According to HSE06 + spin-orbit coupling, In0.3125Al0.125Ga0.5625As/In0.4375Al0.5Ga0.0625P on GaAs(001) has an Ec(second layer) - Ec(first layer) of 0.252 eV, an Ev(first layer) - Ev(second layer) of 0.822 eV, a computed band gap Eg of the first layer of 1.09 eV and a computed band gap Eg of the second layer of 2.16 eV.

According to HSE06 + spin-orbit coupling, Hg0.6875Cd0.3125Te/Zn0.25Cd0.75Te on CdTe(001) has an Ec(second layer) - Ec(first layer) of 0.889 eV, an Ev(first layer) - Ev(second layer) of 0.293 eV, a computed band gap Eg of the first layer of 0.105 eV and a computed band gap Eg of the second layer of 1.29 eV.

At the HSE06 + spin-orbit coupling level, the GaAs–AlAs0.75P0.25 heterointerface, strained to GaAs (110) shows an Ec(second layer) - Ec(first layer) of 0.009 eV, an Ev(first layer) - Ev(second layer) of 0.668 eV, a computed band gap Eg of the first layer of 1.304 eV and a computed band gap Eg of the second layer of 1.982 eV.

At the HSE06 + spin-orbit coupling level, the In0.625Al0.375P–InP heterointerface, strained to InP (001) shows an Ec(second layer) - Ec(first layer) of -0.499 eV, an Ev(first layer) - Ev(second layer) of -0.054 eV, a computed band gap Eg of the first layer of 1.937 eV and a computed band gap Eg of the second layer of 1.384 eV.